Computed values

| Formula | Space group | Theory | Cell volume [Å³] | Number of atoms in the cell | Volume per atom [Å³] |
|---|---|---|---|---|---|
| Cu2PtTe2I2 | P-3m1, trigonal | r2SCAN+rVV10 | 186.7 | 7 | 26.67 |